AM05 predicts that ordered MgSe0.5S0.5 (P4/mmm, tetragonal) has a cell volume V of 77.17 Å³ and a number of atoms in the cell of 4.

DFT (r2SCAN) gives Co3GaC (Pm-3m, cubic) a cell volume V (5 atoms) of 51.80 Å³.